compound & space group & method & remark & result \\
\hline
cubic PbMgPrLa & F$\bar{4}$3m, No. 216 & DFT (r2SCAN) & 4f levels left out & theoretical band gap with spin-orbit coupling 0.00 eV \\
hexagonal Cs$_{3}$As & P6$_{3}$cm, No. 185 & MS2 & - & formation energy -0.30 eV/atom \\